Calculated properties

crystal	symmetry	theory	cell volume [Å³]	number of atoms in the cell
In₂Al₂NAs₃	No. 38	PET-MAD-S 1.6 (machine-learned potential)	349.0	16